Calculated properties

compound, space group, functional, result
zinc-blende SiGe, F-43m, DFT-r2SCAN, cell volume 170.6 Å³; number of atoms in the cell 8
AgCd4P3, I-4m2, DFT-r2SCAN, cell volume 360.3 Å³; number of formula units Z 2
CoAg7, Fmmm, DFT-HSE06, cell volume (Z = 4) 551.1 Å³
MgCuAs, Pnma, DFT-HSE06, cell volume 197.0 Å³; number of formula units Z 4
BaSrLaBiO6, Pc, DFT-r2SCAN, cell volume (20 atoms) 327.8 Å³
BiNbO4, Cmmm, DFT-r2SCAN, cell volume 169.7 Å³; number of atoms in the cell 12
Mg2B2O, R-3m, DFT-r2SCAN, "cell volume (hexagonal axes, Z = 6) 285.6 Å³"
PtInTe4, C2/m, r2SCAN+rVV10, cell volume (12 atoms) 332.5 Å³
Rh6SnSb, Fm-3m, DFT-PBEsol, cell volume (Z = 4) 476.6 Å³
SrFeH8, P2_1/m, DFT-PBE, cell volume (20 atoms) 165.2 Å³
PdNiGeSi, Pm, DFT (LDA), cell volume (8 atoms) 107.8 Å³; volume per atom 13.47 Å³
Ge2BiSbS5, Cm, DFT-PBEsol, cell volume (Z = 2) 419.7 Å³